Calculated properties

nickel cobalt telluride (NiCoTe2) (Ibam, No. 72)
functional: r2SCAN+rVV10
atomic volume: 21.5 A^3/atom

AsS2 (C2/m, No. 12)
functional: r2SCAN+rVV10
atomic volume: 21.5 A^3/atom

zirconium pyroarsenate (ZrAs2O7) (Pnnm, No. 58)
functional: r2SCAN
energy separation ΔE to the next valence band: 0.00 eV

a-Sn16.3In10.6Zn6.5Ga4.6O62
functional: r2SCAN with HSE06's shift
remark: a learned potential made the glass
optical constant n at 633 nm: 2.081

BaSiN2 (Cmce), temperature: 300, mass of: Ba, mass: 40.0
functional: Boltzmann equation in r2SCAN, with Ba's mass set to 40
directionally averaged κL at room temperature from the r2SCAN phonon BTE with one element's mass altered: 9.52 W/mK
lattice thermal conductivity along the most conductive direction at room temperature (BTE, r2SCAN, atomic mass of one element changed): 12.09 W/mK
minimum over directions of the lattice thermal conductivity κl at room temperature from r2SCAN Boltzmann transport with mass substitution on one element: 5.52 W/mK
κL,max/κL,min at room temperature (r²SCAN, BTE, mass of one element modified): 2.19
mean phonon thermal conductivity of the isotopically pure crystal at room temperature from the Boltzmann transport equation in r2SCAN, with the mass of one element altered: 9.57 W/mK
r²SCAN BTE mode-averaged phonon linewidth normalized by frequency at room temperature with mass substitution on one element: 1.14 %

CoNiCuSn2 intermetallic (P3m1, No. 156), (11-20) in-plane biaxial strain of +1%
functional: CHGNet 0.3.0 (machine-learned potential)
remark: without LO-TO splitting
maximum zone-center phonon frequency (no LO-TO splitting): 205 cm⁻¹

BaI4 (P-1), (010) surface, 15.7 Å film
functional: LDA
surface electron affinity: 4.49 eV

Te2SeO7 (Pmn21, No. 31), holes
functional: HSE06+SOC
thermoelectric power (TEP) at 600 K with doping of 1e+18 per cubic centimetre: 661 μV/K
thermoelectric power (TEP) at 600 K with doping of 1e+19 per cubic centimetre: 463 μV/K
thermoelectric power (TEP) at 600 K with doping of 1e+20 per cubic centimetre: 268 μV/K
thermoelectric power (TEP) at 600 K with doping of 1e+21 per cubic centimetre: 93 μV/K